When Pb4Sn4S2Te5Se (P2/m) is calculated with r2SCAN, the mean nearest-neighbour (NN) distance of selenium for a coordination number of 6 is 3.063 Å and the mean nearest-neighbour (NN) distance of tellurium for a coordination number of 6 is 3.198 Å.